Calculated properties

| crystal | space group | case | method | remark | result |
|---|---|---|---|---|---|
| cubic K2SiF6 | Fm-3m | - | r²SCAN | - | lattice vibrational free energy at 50 K 58 meV atom⁻¹; lattice vibrational free energy at 100 K 55 meV atom⁻¹; lattice vibrational free energy at 200 K 41 meV atom⁻¹; lattice vibrational free energy at 298 K 19 meV atom⁻¹; lattice vibrational free energy at 600 K -87 meV atom⁻¹; lattice vibrational free energy at 1000 K -283 meV atom⁻¹ |
| Ge₃H₁₂GaN | R3m, No. 160 | - | PET-MAD-S 1.6+D3(BJ) (machine-learned potential) | - | average volume per atom 13.0 Å³/atom |
| YCo9Si4 | I4/mcm | - | r²SCAN with spin–orbit coupling | - | Y orbital moment for magnetization along the c axis -0.001 Bohr magnetons |
| Ba₂RuIrSi₂ | P4̄m2, No. 115 | - | r²SCAN+rVV10 | - | Ru quadrupolar coupling constant CQ (absolute value) 73.5 MHz; position of the highest-frequency peak in the ruthenium NQR spectrum 22.0 MHz; principal EFG component Vzz at the Si site 0.84 ×10²¹ V/m²; asymmetry parameter η of the Si EFG tensor 0.70 |
| C16H13NO7Zn | P-1 | - | HSE06 | - | calculated Eg 3.60 eV |
| Lu₆WO₁₂ | R3̄, No. 148 | interstitial hydrogen atom, in the growth that favours it most | r²SCAN with HSE06 band edges | - | E_form (EF at midgap) 0.50 eV |
| Be₂Zn₃SSe₄ | R3m, No. 160 | - | PBEsol | - | CBM effective mass 0.17 m_e |
| Rb₃TiSe₃ | C2/m, No. 12 | - | r²SCAN+rVV10 | - | density of states effective mass for electrons 1.4 m_e; conduction band effective density of states Nc at 300 K 4e+19 cm⁻³; energy separation to the next conduction band of the same spin 0.03 eV; effective hole mass 29 m_e; density-of-states mass md* for holes 15 m_e; VB effective density of states at 300 K 1.5e+21 cm⁻³ |
| Ca₂ZnSn₃ | P6₃/mmc, No. 194 | - | r²SCAN | - | C11 103 GPa; C12 36.5 GPa; C13 25.6 GPa; C33 45.8 GPa; C44 27.8 GPa |
| Co₂Ni₂SnSi | Pmc2₁, No. 26 | 1 + 1 superlattice | MACE-MPA-0 (machine-learned potential) | - | θD from the mean sound velocity 377.1 K |
| Ba(BrO3)2·H2O | C2/c | electrons | r²SCAN with spin–orbit coupling | - | Seebeck coefficient at 300 K and a carrier concentration of 1e+18 cm⁻³ -640 μV K⁻¹; Seebeck coefficient at 300 K and a carrier concentration of 1e+19 cm⁻³ -442 μV K⁻¹; Seebeck coefficient at 300 K and a carrier concentration of 1e+20 cm⁻³ -248 μV K⁻¹; Seebeck coefficient at 300 K and a carrier concentration of 1e+21 cm⁻³ -79 μV K⁻¹ |
| B27-TiB | - | - | PBEsol | - | frequency of the lowest Γ-point optical mode (negative values denote imaginary frequencies) 254.9 1/cm |
| NaGaP | P3̄m1, No. 164 | - | r²SCAN | - | formation energy per atom -0.41 eV atom⁻¹ |
| Zr₂GaSi | P2₁/m, No. 11 | - | r²SCAN | - | incompressibility 134 GPa |
| ScPd₂Ag | P4/mmm, No. 123 | - | r²SCAN | - | mean Bader basin volume V_Bader of Sc 10.2 Å3; mean Bader basin volume V_Bader of Pd 18.8 Å3; mean Bader basin volume V_Bader of Ag 17.3 Å3 |
| Sc₂Zn₃Ga | Pmm2, No. 25 | - | r²SCAN | - | average volume per atom 17.2 Å³/atom |
| Y₃CoRh | P2₁/m, No. 11 | - | r²SCAN | - | yttrium 4d density of states at the Fermi energy per eV per yttrium atom 0.70; cobalt 3d density of states at the Fermi energy per eV per cobalt atom 0.41; rhodium 4d density of states at the Fermi energy per eV per rhodium atom 0.21 |
| ZrCl | P3̄m1, No. 164 | - | r²SCAN+rVV10 | - | abs. cross section per particle volume (small sphere in water, 400–700 nm) 24 μm²/μm³; abs. cross section per particle volume (small sphere in water, 700–1350 nm) 5.3 μm²/μm³ |
| La₄Pt₃Cu | Pm, No. 6 | - | r²SCAN | - | plasma frequency 3.23 eV; Fermi velocity vF (rms) 3.49 ×10⁵ m/s; λ × ρ0 17.7 ×10⁻¹⁶ Ω m²; minimum unscreened plasma frequency 2.94 eV; Drude plasma energy (maximum over directions) 3.63 eV; product of resistivity and electron mean free path along the most favourable axis 13.7 ×10⁻¹⁶ Ω m² |
| Nb₃NiN | Cmcm, No. 63 | - | r²SCAN | - | mean Bader basin volume V_Bader of Nb 14.4 Å3; mean Bader basin volume V_Bader of Ni 16.0 Å3; mean Bader basin volume V_Bader of N 10.0 Å3 |
| Ca2HfPt7As3 | I-4m2 | - | r²SCAN | - | L* (CIELAB colour) 76; color coordinate a* -1; b* (CIELAB color) 2; chroma C* 2 |
| Bi₂Se₂S | Pnma, No. 62 | tin at the bismuth position, site 4c at 0.01 0.25 0.17 | r²SCAN+rVV10 with HSE06 band edges | further charges may be stable | emission linewidth at 300 K for electron capture by the 0 charge state 0.29 eV |
| beta-CdC₂O₄ | - | - | r²SCAN | - | net magnetic moment μ 0.00 μB per atom |
| BiMgIrO6 | P-31c | - | r²SCAN | - | hole effective mass mh* in the (001) plane 4.8 m_e; c-axis hole mass mh,c 6.1 m_e |
| HfNiPdIn | F4̄3m, No. 216 | - | r²SCAN | - | mean atoms-in-molecules (AIM) charge on Hf 1.65 e; mean atoms-in-molecules (AIM) charge on Ni -0.73 e; mean atoms-in-molecules (AIM) charge on Pd -1.12 e; mean atoms-in-molecules (AIM) charge on In 0.19 e |
| SrAu₂O₄ | I4₁/a, No. 88 | interstitial oxygen, in equilibrium with the phases into which the crystal would decompose | r²SCAN with HSE06 band edges | further charges may be stable | E_form (EF at midgap) 2.46 eV |
| Ba₂ZnAl₄Si₃ | P4̄m2, No. 115 | - | r²SCAN | - | mean Bader basin volume V_Bader of Ba 25.5 Å3; mean Bader basin volume V_Bader of Zn 22.3 Å3; mean Bader basin volume V_Bader of Al 12.5 Å3; mean Bader basin volume V_Bader of Si 31.7 Å3 |
| KLiPu₂Cl₈ | P2/m, No. 10 | - | r²SCAN+U | - | energy above the convex hull 68 meV atom⁻¹; density 3.77 g/cm^3 |
| BaMn2V2O8 | I41/acd | at 300 K | r²SCAN+U | - | lattice contribution to the thermal conductivity along a within one grain of size 100 nm 1.4 W/m·K; lattice thermal conductivity along the b axis within a single 100 nm grain 1.4 W/m·K; grain-interior phonon thermal conductivity parallel to c at 100 nm grain size 2.2 W/m·K |
| CuAuSe₂S₂ | P2₁/m, No. 11 | at 600 K | r²SCAN | - | median heat-carrier MFP 33 nm; median group velocity of heat-carrying phonons 1.9 km/s; median relaxation time of heat-carrying phonons 16 ps |
| amorphous Ti39Hf37Zr24 oxide | - | - | r²SCAN+rVV10 | a learned potential made the glass | k_min(300 K) in the Cahill-Pohl model 1.0 W/m·K; high-temperature amorphous limit of thermal conductivity (Cahill–Pohl) 1.2 W/m·K; longitudinal sound speed cL 5.33 km/s; transverse sound velocity 2.82 km/s |
| hexagonal LaBr3 | P63/m | (10-10) surface, ending in Br over Br and La, from the bulk band edges | HSE06 | - | surface ionization potential 7.88 eV |